| crystal | space group | method | result |
|---|---|---|---|
| gallium bismuth chloride (GaBiCl₆) | P312, #149 | rVV10 | cell volume 222.6 Å³; number of formula units Z 1; volume per atom 27.83 Å³ |
| BiVO₂(SeO₃)₂ | P2₁/c, #14 | rVV10 | cell volume 1357 Å³; number of formula units Z 8 |
| α-aluminium orthophosphate | - | PBE | cell volume 247.9 Å³; number of atoms in the cell 18 |
| strontium tungsten oxide (Sr₃W₂O₉) | R3̄m, #166 | r2SCAN | cell volume (hexagonal axes) 539.3 Å³; number of atoms in the cell 42 |
| C8H9NS | P21/c | r²SCAN+rVV10 | cell volume 729.6 Å³; number of formula units Z 4 |
| gold aluminum telluride (AuAlTe₂) | I4̄2d, #122 | r2SCAN | cell volume 480.0 Å³; number of formula units Z 4; volume per atom 30.00 Å³ |
| K₄LiMnFe₄O₁₀ | I4̄2d, #122 | r²SCAN+U | cell volume 1160 Å³; number of formula units Z 4 |
| Fe5Co3 | Im-3m | r2SCAN | cell volume (Z = 2) 182.6 Å³; volume per atom 11.41 Å³ |
| SiGeO₄ | Cmmm, #65 | SCAN | cell volume 102.9 Å³; number of formula units Z 2 |
| zinc-blende ScN | F-43m | LDA | cell volume (Z = 4) 110.8 Å³ |
| Sc6Co16Si7 | Fm-3m | r2SCAN | cell volume 1467 Å³; number of formula units Z 4 |
| titanium gallium phosphide (Ti₂GaP) | Cmcm, #63 | PBEsol | cell volume (Z = 4) 248.7 Å³ |